At the r²SCAN+rVV10 level, NpCeBr6 (space group C2/m) shows a splitting between the top valence band and the next same-spin band of 0.21 eV.
According to r²SCAN+U, CaFe2(HPO4)(PO4)2 (space group P21/c) has a splitting between the top valence band and the next same-spin band of 0.00 eV.
According to r²SCAN+U, Ti2Si2O7 (space group C2/m) has a splitting between the top valence band and the next same-spin band of 2.51 eV.
According to r2SCAN, CmAsO3 (space group P21/m) has a splitting between the top valence band and the next same-spin band of 0.08 eV.
At the r²SCAN+U level, Zn2MnAs2O8 (space group P-1) shows a splitting between the top valence band and the next same-spin band of 1.08 eV.
At the r²SCAN+rVV10 level, V2Se9 (space group C2/c) shows a splitting between the top valence band and the next same-spin band of 0.00 eV.
According to r2SCAN, ReSnF6 (space group Fm-3m) has a splitting between the top valence band and the next same-spin band of 0.00 eV.
According to r²SCAN+U, CrSbF4 (space group Pmn21) has a splitting between the top valence band and the next same-spin band of 0.00 eV.
According to r²SCAN+rVV10, TlCa2PuBr8 (space group P2/m) has a splitting between the top valence band and the next same-spin band of 0.13 eV and an energy separation between the spin-up and spin-down valence-band maxima of 0.51 eV.
According to r²SCAN+U+rVV10, Mn3Tl2Cl8 (space group C2/m) has a splitting between the top valence band and the next same-spin band of 0.03 eV.
At the r2SCAN level, TcTlNaF6 (space group P-31c) shows a splitting between the top valence band and the next same-spin band of 0.00 eV.
According to r2SCAN, Cu3La8O16 (space group P-1) has a splitting between the top valence band and the next same-spin band of 0.03 eV.
At the r²SCAN+U level, Al3NiAc4O12 (space group I4/mmm) shows a splitting between the top valence band and the next same-spin band of 0.37 eV.
According to r2SCAN, FrGdO2 (space group P63/mmc) has a splitting between the top valence band and the next same-spin band of 0.06 eV.
At the r2SCAN level, Ag2SrF11 (space group I4/mcm) shows a splitting between the top valence band and the next same-spin band of 0.59 eV.
According to r2SCAN, CoNiCa2N2 (space group Pmmm) has a splitting between the top valence band and the next same-spin band of 0.03 eV.
According to r2SCAN, Pu2AgKS4 (space group Cmcm) has a splitting between the top valence band and the next same-spin band of 0.00 eV.
According to r²SCAN+rVV10, Cs2PaUSe6 (space group Fm-3m) has a splitting between the top valence band and the next same-spin band of 0.00 eV.
According to r2SCAN, Na3PaTi2S6 (space group C2/m) has a splitting between the top valence band and the next same-spin band of 0.00 eV.
According to r2SCAN, IrNiSe6 (space group P-1) has a splitting between the top valence band and the next same-spin band of 0.20 eV.
According to r²SCAN+U, IrNiSr2O6 (space group Fm-3m) has a splitting between the top valence band and the next same-spin band of 0.00 eV.
According to r²SCAN+rVV10, C9H13Cl2CoNS2 (space group P-1) has a splitting between the top valence band and the next same-spin band of 0.06 eV.
According to r2SCAN, Am2BaK2O7 (space group I4/mmm) has a splitting between the top valence band and the next same-spin band of 0.00 eV.
At the r2SCAN level, PdCr6S8 (space group R-3) shows a splitting between the top valence band and the next same-spin band of 0.67 eV.
According to r2SCAN, Cu3K2Ge5O14 (space group P-1) has a splitting between the top valence band and the next same-spin band of 0.14 eV.
According to r²SCAN+rVV10, C16H20CoN14S2 (space group P-1) has a splitting between the top valence band and the next same-spin band of 0.12 eV and an energy separation between the spin-up and spin-down valence-band maxima of 0.49 eV.
According to r2SCAN, Pd(BF4)F (space group P4/n) has a splitting between the top valence band and the next same-spin band of 0.00 eV.
At the r2SCAN level, K2TcO4 (space group C2/m) shows a splitting between the top valence band and the next same-spin band of 0.02 eV.
According to r²SCAN+U+rVV10, MoS2Br12 (space group C2/m) has a splitting between the top valence band and the next same-spin band of 0.10 eV.
According to r²SCAN+rVV10, NaLi2IrCl8 (space group P-1) has a splitting between the top valence band and the next same-spin band of 0.00 eV.
According to r²SCAN+U, FePrGe2O7 (space group P21/c) has a splitting between the top valence band and the next same-spin band of 0.00 eV.
According to r2SCAN, CaPuIrO6 (space group P-31c) has a splitting between the top valence band and the next same-spin band of 0.26 eV.